compound & space group & case & functional & remark & result \\
\hline
β-Si$_{3}$N$_{4}$ & P6$_{3}$/m & Al-vacancy pair (Al$_{\mathrm{Si}}$–Vac$_{\mathrm{N}}$) & HSE06 hybrid DFT & - & transition level ε(2+/0) measured from the VBM 0.95 eV; transition level ε(2+/0) measured down from the CBM 4.82 eV; transition level ε(0/-) measured from the VBM 3.57 eV; transition level ε(0/-) measured down from the CBM 2.21 eV; transition level ε(-/2-) measured from the VBM 3.92 eV; transition level ε(-/2-) measured down from the CBM 1.85 eV \\
LaIrGa & Pnma & - & r2SCAN meta-GGA & - & color coordinate L* 78; a* -2; color parameter b* 3; CIELAB chroma C* 4 \\
Cs$_{2}$LaPuSe$_{4}$ & P2/m & - & r²SCAN+rVV10 & - & effective density of states in the valence band at 300 K 5.6e+19 cm^-3; E(VB) − E(VB−1) in the spin channel of the valence-band maximum 0.03 eV; energy separation between the spin-up and spin-down valence-band maxima 1.15 eV \\
SrYInCl$_{6}$ & P$\bar{3}$1c & - & HSE06 hybrid DFT & - & calculated direct band gap 4.53 eV; calculated band gap with SOC 4.40 eV \\
Ag$_{2}$Ni$_{3}$F$_{8}$ & C2/m & - & r²SCAN+U & - & F$_{vib}$ including zero-point energy at 50 K 46 meV/atom; F$_{vib}$ including zero-point energy at 100 K 43 meV/atom; F$_{vib}$ including zero-point energy at 200 K 28 meV/atom; F$_{vib}$ including zero-point energy at 298 K 5 meV/atom; F$_{vib}$ including zero-point energy at 600 K -107 meV/atom; F$_{vib}$ including zero-point energy at 1000 K -314 meV/atom \\
AgInGeTe$_{4}$ & I$\bar{4}$ & - & PBEsol+D3 & - & E$_{f}$ -0.07 eV per atom \\
BeCdSSe & Pmc2$_{1}$ & - & DFT (PBEsol) & - & volume 20.3 Å³ per atom \\
ZrTaAs & Pnma & - & r2SCAN meta-GGA & - & interband ε$_{2}$ averaged over 800–2500 nm 37 \\
ThCu$_{5}$In & Pnma & - & r2SCAN meta-GGA & - & principal EFG component V$_{zz}$ at the Th site 2.78 ×10²¹ V/m²; Th quadrupolar asymmetry parameter η$_{Q}$ 0.19; Th quadrupolar coupling magnitude 209 MHz; position of the highest-frequency peak in the thorium NQR spectrum 62.3 MHz; principal EFG component V$_{zz}$ at the In site -5.76 ×10²¹ V/m²; In quadrupolar asymmetry parameter η$_{Q}$ 0.11 \\
C10H8N2S2 & P21/c & - & DFT-LDA & doubtful: it includes the strain energy of another functional's geometry & E$_{f}$ -0.07 eV per atom \\
Nb$_{2}$Se(001)/AlWO$_{4}$(20$\bar{1}$) junction & - & - & r²SCAN+rVV10 & this method failed a lab check: work of separation & W$_{sep}$ 0.848 J m⁻² \\
CaLa$_{2}$HfO$_{6}$ & R3 & - & r2SCAN meta-GGA & - & elastic stiffness C15 6.5 GPa \\